Calculated properties

cubic GaAs(110) on a cubic Si(110) substrate
functional: r2SCAN+rVV10 with HSE06 band edges
valence offset (film less substrate): 0.17 eV
measured: the interface of Si with GaAs: valence band offset = 0.05 eV (Si's edge is the higher, Si overlayer on f substrate, photoemission)

Pt2PdSc3 (P4/mmm)
functional: DFT (r2SCAN)
permittivity at 633 nm (ε1): -5.5
permittivity at 633 nm (ε2): 6.3

YMn2Al2C (P4/mmm)
functional: DFT-PBEsol
lattice constant a: 3.874 Å
lattice constant c: 5.525 Å
density: 5.303 g/cm³
mean distance to the nearest neighbour: 2.241 Å
mean distance from Mn to its 2 nearest neighbours: 1.937 Å

Tl3ScB2O6 (P-3m1)
functional: DFT (r2SCAN)
energy above hull: 17 meV/atom
cohesive energy: 5.50 eV/atom
density: 7.22 g/cm³
formation energy with spin-orbit coupling: -2.155 eV/atom

CsNaMg2As2 (P4mm)
functional: DFT-PBEsol
hole mass (harmonic mean over directions): 0.561 m_e
shear modulus (Hill average): 11.83 GPa
Young's modulus (Hill average): 30.04 GPa
elastic constant C11: 63.61 GPa
elastic constant C12: 4.24 GPa

AlNi9La2 (Cmmm)
functional: DFT (r2SCAN)
field gradient Vzz (La): 7.50 ×10²¹ V/m²
field gradient's asymmetry (La): 0.16
quadrupole coupling size (La): 37.4 MHz
highest NQR line (La): 7.99 MHz
field gradient Vzz (Al): 2.86 ×10²¹ V/m²
field gradient's asymmetry (Al): 0.69

Al3Ni2Ta (P4/mmm)
functional: vdW-DF
volume: 14.1 Å³/atom

RuSeS (P213)
functional: HSE06+D3
calculated least direct gap: 1.96 eV
calculated band gap with spin-orbit coupling: 1.54 eV
density: 7.59 g/cm³
energy above competing phases: 19 meV/atom

MgAgSb (No. 120), Nd incorporated on the Ag sublattice, 4a site at x = 0, y = 0, z = 0.25, growth conditions giving the lowest defect formation energy
functional: r2SCAN with HSE06 band edges
remark: further charges may be stable
formation energy with Fermi level at valence band top (charge +2): 2.17 eV
formation energy with Fermi level at valence band top (charge +1): 2.38 eV

Zn2LiRbO3 (P42/mnm)
functional: DFT (r2SCAN)
energy of formation: -1.69 eV/atom

ErZn12/AlN(10-10) Schottky junction
functional: DFT (r2SCAN)
interface energy: 1.95 J/m²

CuGdSrSe3 (Pnma)
functional: r2SCAN+rVV10
energy above hull: 0.0 meV/atom
cohesive energy: 4.87 eV/atom
density: 6.17 g/cm³

AuRb6I2Cl3 (C2/m)
functional: r2SCAN+rVV10
energy of formation: -1.72 eV/atom

P (P-3m1), holes
functional: HSE06 with spin–orbit coupling
Seebeck coefficient at 300 K (doping 1e+18 per cm³): 556 μV/K
Seebeck coefficient at 300 K (doping 1e+19 per cm³): 358 μV/K
Seebeck coefficient at 300 K (doping 1e+20 per cm³): 163 μV/K
Seebeck coefficient at 300 K (doping 1e+21 per cm³): 30 μV/K

PdSe (101) surface (P42/mmc), film thickness 6.3 Å
functional: r2SCAN+SOC
surface ionization energy: 5.29 eV

Cu4As (I4/m), uniaxial strain ε = -2.4% along [110]
functional: PET-OMAD-S (machine-learned potential)
lowest optical phonon at the zone centre (negative if imaginary): 105.7 cm⁻¹

Fr2AgFeF6 (Fm-3m)
functional: r2SCAN+U
distance to the next conduction band of its spin: 0.00 eV
hole mass: 1.6 m_e
hole density of states mass: 2.9 m_e
effective density of valence states at 300 K: 1.2e+20 per cm³
distance to the next valence band of its spin: 0.20 eV

Rh3Cu (P4/mmm)
functional: MS2
remark: doubtful: it includes the strain energy of another functional's geometry
energy of formation: 0.05 eV/atom

C16H13NO3S (P-1)
functional: r2SCAN+rVV10 shifted to the HSE06 gap
refractive index at long wavelengths: 1.82
electronic permittivity: 3.32
refractive index at 589 nm: 1.88
birefringence at long wavelengths: 0.419
birefringence at 589 nm: 0.487
Abbe number: 18

YbPo (Fm-3m)
functional: DFT (r2SCAN)
energy of formation: -1.51 eV/atom

Ta2NbWCo8 (P-4m2)
functional: SevenNet-0 (machine-learned potential)
energy of formation: -0.20 eV/atom

CdMg4S5 (I-4m2), at 600 kelvin
functional: DFT (r2SCAN)
median speed (heat carriers along the worst direction): 2.8 km/s
median lifetime (heat carriers along the worst direction): 54 ps

NiPtSb4 (P2/m)
functional: hybrid DFT (HSE06)
remark: doubtful: it includes the strain energy of another functional's geometry
energy of formation: -0.42 eV/atom

Ba3CoO4 (C2/c)
functional: r2SCAN+U
effective density of valence states at 300 K: 2.5e+20 per cm³
distance to the next valence band of its spin: 0.00 eV
distance to the valence top of the other spin: 0.16 eV

Pt2Li3P (I41/amd)
functional: DFT (r2SCAN)
resistivity times mean free path along worst axis: 30.9 ×10⁻¹⁶ Ω m²

Co(0001)–Li3PO4(110) (lithiophosphate type) interface
functional: r2SCAN+rVV10
spacing: 2.49 Å

Zr2SeS3 (C2/m), vacancy on the Zr sublattice (V(Zr)), 4i site, fractional coordinates 0.25, 0, 0.63, growth regime where this defect forms most readily
functional: r2SCAN+rVV10 with HSE06 band edges
remark: further charges may be stable
formation energy with Fermi level at valence band top (charge +2): 2.23 eV
formation energy with Fermi level at valence band top (charge 0): 3.09 eV
formation energy with Fermi level at valence band top (charge -1): 4.81 eV
formation energy with Fermi level at valence band top (charge -2): 5.04 eV
formation energy with Fermi level at valence band top (charge -4): 7.30 eV

Ru2Eu2O7 (Fd-3m)
functional: DFT (r2SCAN)
net moment: 1.11 μB/atom

PbHf0.75Sn0.25O3/KTa0.75Nb0.25O3 on NdScO3(001)
functional: a dielectric-dependent hybrid with spin–orbit coupling
hole barrier from the first layer into the second: 0.722 eV
calculated first layer's gap: 3.080 eV
calculated second layer's gap: 3.395 eV

Pr2Mn3Cu9As7 (P-6)
functional: DFT (r2SCAN)
resistivity times mean free path along worst axis: 205 ×10⁻¹⁶ Ω m²
spin polarisation of current: -1 %

Pt6CoMn (P4/mmm), neutral Co-on-Pt antisite defect (Co(Pt)) (next to 4 Co and 8 Pt), 32 atoms per supercell
functional: DFT-PBEsol
remark: not the ground state; doubtful
net spin moment of the cell: 31.27 μB

YCoB4 (I4/mmm)
functional: DFT (r2SCAN)
shear modulus: 160 GPa
Young's modulus: 379 GPa
Poisson ratio: 0.19
density: 5.32 g/cm³
hydrostatic bulk modulus: 203 GPa
universal anisotropy index: 0.14